Simulation summary

Ca2 O4 Zr1 [Pmc2₁, no. 26] / r2SCAN / magnetic moment: 0.0 μB/atom